Simulation summary

| Crystal | Space group | System | Functional | Result |
|---|---|---|---|---|
| tetragonal Ti2FeCoSb2 | P-4m2 | - | DFT-r2SCAN | plasma frequency 1.78 eV; root mean square (RMS) electron velocity on the Fermi surface 2.51 ×10⁵ m/s; bulk resistivity × electron mean free path 42.8 ×10⁻¹⁶ Ω m²; lowest Drude plasma frequency 0.21 eV; Drude plasma energy (maximum over directions) 2.17 eV; product of resistivity and electron mean free path along the most favourable axis 28.7 ×10⁻¹⁶ Ω m² |
| tetragonal MgTiNb | P4/nmm | - | DFT-r2SCAN | average partial charge on magnesium by Bader partitioning 0.68 e; average partial charge on titanium by Bader partitioning 0.25 e; average partial charge on niobium by Bader partitioning -0.93 e |
| orthorhombic Ca3IrSi3 | Cmcm | - | DFT-r2SCAN | L* value 73; a* (CIELAB colour) -3; CIE 1976 b* coordinate 3; CIELAB chroma 4 |
| RbMnThS4 | P-1 | - | r²SCAN+rVV10 | size of the spin moment per manganese atom with spin-orbit interaction included 3.41 μ_B |
| VNiRhZn | P4mm | - | DFT-r2SCAN | net spin moment 0.51 Bohr magnetons per atom |
| W6Fe6C | Fd-3m | - | DFT-r2SCAN | E_f 0.05 eV per atom |
| monoclinic Gd8Sn3O8 | C2/m | (001) surface plane, outermost layer a half-occupied layer of Sn, subsurface O | DFT-r2SCAN | site-projected magnetic moment of the outermost Gd atoms 6.82 μ_B |
| monoclinic Y4N2SeS2 | C2/m | - | DFT-r2SCAN | 44 component of the elastic stiffness tensor in Voigt notation 47.7 GPa; 55 component of the elastic stiffness tensor in Voigt notation 29.8 GPa; 66 component of the elastic stiffness tensor in Voigt notation 58.7 GPa; 15 component of the elastic stiffness tensor in Voigt notation -14.2 GPa; 25 component of the elastic stiffness tensor in Voigt notation -5.5 GPa; 35 component of the elastic stiffness tensor in Voigt notation -5.0 GPa |